Calculated properties

HfTi2O (space group Cmmm), (100) surface, 4.6 Å film by PBEsol+DMFT => largest lasting magnetic moment of any d shell in the paramagnetic regime 0.290 μ_B, largest instantaneous d-electron local moment 1.614 μ_B, quasiparticle mass enhancement 1.270
trigonal Co1 Cr4 Te8 (space group P-3m1, no. 164) by DFT-r2SCAN => logarithmic volume derivative of the magnetic moment 0.52, bulk modulus under hydrostatic loading 41.7 GPa
Cmcm Ta3N5(110) on Fd-3m CoAl2O4(111) by r2SCAN+rVV10 with HSE06 band edges => Ev(Ta3N5) - Ev(CoAl2O4) -0.27 eV, Ec(Ta3N5) - Ec(CoAl2O4) -3.13 eV
Fe6IrPtAl8 (space group I4/mmm) by PET-OMat-S (machine-learned potential) => cell volume per atom 12.4 Å^3/atom
trigonal Al5 As2 Ga1 P4 (space group P3m1, no. 156) by PET-OMat-S (machine-learned potential) => Hill-averaged shear modulus GH 44.41 GPa, VRH Young's modulus 111.4 GPa, stiffness matrix element C11 143.0 GPa, stiffness matrix element C12 46.45 GPa, stiffness matrix element C13 37.14 GPa, stiffness matrix element C33 152.3 GPa
cubic Co3 Ru4 Ta1 (space group Im-3m, no. 229), double counting: fixed, bands: r2scan, kelvin: 300 by r2SCAN+DMFT at 300 K with a fixed double counting => magnetic-ion PDOS normalized to the total DOS at the poorer DMFT gap edge (0 when the gap is absent or determined by a wide band) 0.00 %
cubic Ag1 Mg7 (space group Fm-3m, no. 225) by DFT-r2SCAN => average QTAIM atomic volume of Mg 18.3 Å³, average QTAIM atomic volume of Ag 42.1 Å³
SrAg5In7 (space group Imm2) by DFT-r2SCAN => ΔEf -0.20 eV/atom